DFT (r2SCAN) run on Ga1 Nb2 O8 Sc1 (P-1, No. 2), +3% (010) biaxial strain finished: longest distance from Ga to its first shell of neighbours = 2.105 Å, strain normal to the (010) plane = -2.761 %
hybrid DFT (HSE06) run on Ga5Al3P8 (Amm2), -3% uniaxial strain along [001] finished: longest distance from Ga to its first shell of neighbours = 2.361 Å, mean transverse strain = 0.955 %